{"compound": "Li2LaV2O6", "space_group": "P4/mmm", "method": "DFT-r2SCAN", "net moment [μB/formula unit]": 0.00}